Computed values

When the (010) surface of Ga3AlN3P (space group Cm) (6.7 Å film) is calculated with DFT (PBEsol), the VBM depth below vacuum is 5.40 eV. We ran DFT (PBEsol) on the (010) face of monoclinic Cd3SSeTe (space group Cm) (4.3 Å thick layer) and found that its VBM depth below vacuum is 5.68 eV. When the (100) surface of rutile SnO2 (space group P42/mnm) (11.9 Å film) is calculated with hybrid DFT (HSE06), the VBM depth below vacuum is 9.17 eV. When SnO2 (P42/mnm) is measured, the surface ionisation energy is 8.6 eV. We ran hybrid DFT (HSE06) on the (11-20) face of rhombohedral Y2ScGaN4 (space group R3m) (6.6 Å thick layer) and found that its VBM depth below vacuum is 3.79 eV. When the (001) face of monoclinic BaLa2ZrO6 (space group P21/c) (6.0 Å thick layer) is calculated with HSE06@PBE, the VBM depth below vacuum is 5.88 eV. When the (010) face of orthorhombic ordered Sn0.5Si0.5O2 (space group Cmmm) (6.4 Å thick layer) is calculated with DFT (PBEsol), the VBM depth below vacuum is 7.57 eV. We ran DFT-LDA on an isolated sheet of monoclinic Bi2InSbS2Te4 (space group Pm) (1 layer thick) (remark: doubtful) and found that its VBM depth below vacuum is 5.32 eV. We ran revTPSS on an isolated sheet of rhombohedral CdSnS2 (space group R3m) (3 ML) (remark: doubtful) and found that its VBM depth below vacuum is 6.21 eV. We ran PBE+D3(BJ) on a sheet of Ga2TeSe (space group R3m) (2 layers) (remark: doubtful) and found that its VBM depth below vacuum is 4.79 eV. When the (110) face of tetragonal Pb4CdTe5 (space group I4/m) (14.2 Å thick layer) is calculated with DFT (r2SCAN), the VBM depth below vacuum is 4.67 eV. When the (11-20) surface of BaSrO2 (space group R-3m) (3.8 Å film) is calculated with vdW-DF-cx, the VBM depth below vacuum is 2.60 eV. We ran HSE06@PBE on an isolated sheet of CdI2-type magnesium dichloride (2 ML) and found that its VBM depth below vacuum is 9.16 eV. When an isolated sheet of Bi2SSeTe is calculated with DFT (PBE) (remark: doubtful), the VBM depth below vacuum is 5.86 eV. We ran r2SCAN+rVV10 on the (0001) face of trigonal KNa3Th2P4 (space group P-3m1) and found that its VBM depth below vacuum is 2.01 eV. When the (100) face of orthorhombic InBAsP (space group Pmn21) (7.4 Å thick layer) is calculated with HSE06@PBE, the VBM depth below vacuum is 5.55 eV. We ran hybrid DFT (HSE06) on the (11-20) surface of GaAl4P4As (space group R3m) (5.8 Å film) and found that its VBM depth below vacuum is 5.97 eV. When an isolated sheet of WSSe (untwisted bilayer, S facing a hollow of the other layer) is calculated with DFT-LDA (remark: doubtful), the VBM depth below vacuum is 4.54 eV. When the (001) face of anatase-type zirconium oxide (space group I41/amd) (5.3 Å thick layer) is calculated with HSE06@PBE, the VBM depth below vacuum is 7.12 eV. We ran HSE06@PBE on an isolated sheet of monoclinic Ge5SiP6 (space group Cm) (1 layer thick) and found that its VBM depth below vacuum is 6.00 eV. We ran optB88-vdW on an isolated sheet of ordered InTe0.5Se0.5 (remark: doubtful) and found that its VBM depth below vacuum is 5.04 eV. When the (111) face of cubic potassium bromoplatinate (space group Fm-3m) (12.2 Å thick layer) is calculated with DFT (PBE), the VBM depth below vacuum is 6.26 eV. When a sheet of Sn2S3Se (space group Cm) (1 layer) is calculated with PBE+D3(BJ) (remark: doubtful), the VBM depth below vacuum is 6.40 eV. When a sheet of MoSeTe (space group P63mc) (2 layers) is calculated with DFT (PBE) (remark: doubtful), the VBM depth below vacuum is 4.17 eV. We ran PBEsol+D3(BJ) on an isolated sheet of diantimony trioxide and found that its VBM depth below vacuum is 5.68 eV. We ran DFT-LDA on the (11-20) surface of HfSiC2 (space group R3m) (8.2 Å film) and found that its VBM depth below vacuum is 3.84 eV. We ran PBE0@PBE on the (10-10) surface of CsCdBr3 (space group P63/mmc) (19.8 Å film) and found that its VBM depth below vacuum is 6.96 eV. When the (110) face of tetragonal Y2Sc2InN5 (space group I4/mmm) (7.1 Å thick layer) is calculated with DFT (PBE), the VBM depth below vacuum is 3.42 eV. When the (11-20) face of rhombohedral RbO3Br (space group R3m) (12.3 Å thick layer) is calculated with DFT (r2SCAN), the VBM depth below vacuum is 6.87 eV. We ran DFT (r2SCAN) on an isolated sheet of ordered W0.5Mo0.5O3 (remark: doubtful) and found that its VBM depth below vacuum is 8.53 eV. We ran DFT (PBEsol) on a (11-20)-oriented slab of BAlN2 (ca. 9 Å thick, in the ordered crystal's own setting, outermost Al sites occupied by Sb) and found that its VBM depth below vacuum is 4.95 eV. We ran PBE+D3(BJ) on a sheet of Sb4SSeTe4 (space group Pm) (2 layers) (remark: doubtful) and found that its VBM depth below vacuum is 5.46 eV. We ran hybrid DFT (HSE06) on the neutral Mo vacancy in a sheet of molybdenum(IV) sulfide (with -2.4% equibiaxial in-plane strain applied to a 36-atom cell) and found that its VBM depth below vacuum is 5.99 eV.